Formula & Space group & Theory & Result \\
\hline
hexagonal AgGeLa3S7 & P63, #173 & r²SCAN & unit cell volume (Z = 2) 560.0 Å³ \\
orthorhombic Ca2O4V & Pbam, #55 & HSE06 & unit cell volume (Z = 2) 165.8 Å³ \\
monoclinic Cd2SSe & C2/m, #12 & HSE06 & unit cell volume 347.0 Å³; number of atoms in the cell 16 \\
rhombohedral Ga (gallium) & R-3m, #166 & BEEF-vdW & unit cell volume (hexagonal axes, 36 atoms) 850.7 Å³ \\
HfZr2NbO8 & P-4m2 & PET-OMAD-S (machine-learned potential) & unit cell volume 130.0 Å³; number of atoms in the cell 12 \\
KBaSeBr & P4/mmm & r²SCAN & unit cell volume 144.9 Å³; number of formula units Z 1 \\
rhombohedral Cs2O8PbS2 & R-3m, #166 & r²SCAN & unit cell volume (hexagonal axes) 655.8 Å³; number of atoms in the cell 39 \\
tetragonal O6Pb2RuZr & P4/mmm, #123 & MACE-MPA-0 (machine-learned potential) & unit cell volume 139.8 Å³; number of formula units Z 1 \\